{"compound": "cobalt indium manganese sulfide (Co2In3MnS8)", "space_group": "R-3m", "method": "HSE06", "largest local spin magnetic moment μ_spin [Bohr magnetons]": 4.232}
{"compound": "strontium ferromolybdate", "space_group": "P4/mmm", "system": "P4/mmm order with 33% unlike pairs", "method": "HSE06", "largest local spin magnetic moment μ_spin [Bohr magnetons]": 4.196}
{"compound": "InGa2TeSe2", "space_group": "P3m1", "system": "neutral Ga vacancy (next to 1 In and 3 Se), 48-atom cell", "method": "r²SCAN+D4", "largest local spin magnetic moment μ_spin [Bohr magnetons]": 0.084}